- CaTi2O5 (Pbam), F on O's site, site 4f at 0 0.5 0.29, in the growth that favours it most: r²SCAN with HSE06 band edges (remark: further charges may be stable) charge-state +1 formation energy (E_F at the VB maximum) -3.51 eV
- Cs₂NaAlP₂ (Ibam): r²SCAN+rVV10 energy above the ground-state hull 0.0 meV per atom, E_coh 2.98 eV atom⁻¹, theoretical density 3.68 g/cm³